B-type yttria (Y2O3) by r²SCAN → vibrational contribution to the entropy at 50 K 6.0 J/(mol K), vibrational contribution to the entropy at 100 K 24.5 J/(mol K), vibrational contribution to the entropy at 200 K 67.5 J/(mol K), vibrational contribution to the entropy at 298 K 104.0 J/(mol K), vibrational contribution to the entropy at 600 K 181.5 J/(mol K), vibrational contribution to the entropy at 1000 K 243.0 J/(mol K) [measured: Y2O3 (Ia-3): standard entropy = 99.08 J/(mol K) (298 K)]
Ta2WN3 (space group R32, no. 155) by GGA-PBEsol → mean coefficient of linear thermal expansion at room temperature 4.825 ×10⁻⁶ K⁻¹, Grüneisen coefficient at a temperature of 300 K 1.778, Cp at room temperature 116.76 J/(mol K), entropy at 298.15 K 111.96 J/(mol K)
VZnGa (space group P63/mmc, no. 194), pressurized to 6 GPa by PBEsol+DMFT → Sommerfeld coefficient 24.636 mJ/(mol K²)
ZnFeTi(PO4)3 (space group R3c, no. 161) by r2SCAN+U → heat capacity Cv at 50 K 45 J/(mol K), heat capacity Cv at 100 K 117 J/(mol K), heat capacity Cv at 200 K 227 J/(mol K), heat capacity Cv at 298 K 293 J/(mol K), heat capacity Cv at 600 K 389 J/(mol K), heat capacity Cv at 1000 K 425 J/(mol K)
SrFe2PAs (space group I4mm, no. 107) by PBEsol+DMFT → Sommerfeld coefficient 9.150 mJ/(mol K²)
Mg5TiAl2 (space group C222, no. 21) by PBEsol+DMFT → Sommerfeld coefficient 20.960 mJ/(mol K²)
GaSn5 (space group Cmmm, no. 65) by r²SCAN → E_above_hull 224 meV atom⁻¹, cohesive energy 2.97 eV atom⁻¹, electronic DOS g(EF) 0.51 per eV per atom, bare electronic specific heat coefficient γ 7.26 mJ/(mol K²), volumetric mass density 7.11 g/cc, DFT+SOC formation energy 0.229 eV atom⁻¹
ordered Ba0.5Ca0.5Se (space group P4/mmm, no. 123) by r²SCAN → mean coefficient of linear thermal expansion at room temperature 17.94 ×10⁻⁶ K⁻¹, Grüneisen coefficient at a temperature of 300 K 1.872, Cp at room temperature 50.04 J/(mol K), entropy at 298.15 K 85.74 J/(mol K)